First-principles data

| crystal | symmetry | functional | reflectance difference between polarizations at 555 nm [points] |
|---|---|---|---|
| orthorhombic Ge3Te2S6 | Cccm | r2SCAN+rVV10 | 9 |